Simulation summary

rev-vdW-DF2 predicts that Zr2AgZn (space group P4/mmm, #123) has a unit-cell volume of 75.55 Å³ and a number of formula units Z of 1.
r2SCAN gives Mg3Rh2Ag (space group Cmmm, #65) a unit-cell volume of 186.7 Å³ and a number of atoms in the cell of 12.
PET-MAD-S 1.6 (machine-learned potential) predicts that Co4ZrTaSi4 (space group Cmmm, #65) has a unit-cell volume of 258.6 Å³ and a number of formula units Z of 2.
MACE-MPA-0 (machine-learned potential) gives YTaN2 (space group P63/mmc) a unit-cell volume of 95.96 Å³ and a number of formula units Z of 2.
r2SCAN+rVV10 predicts that RbCu3Cl4 (space group C2) has a unit-cell volume (Z = 2) of 371.0 Å³.
HSE06 predicts that TlAlSe2 (space group I4/mcm, #140) has a unit-cell volume (Z = 4) of 428.5 Å³.
PBEsol predicts that BaHg (space group Pm-3m, #221) has a unit-cell volume (2 atoms) of 68.11 Å³.
r2SCAN predicts that Nb3IrAl2 (space group P6/mmm) has a unit-cell volume of 197.3 Å³, a number of formula units Z of 2 and a volume per atom of 16.44 Å³.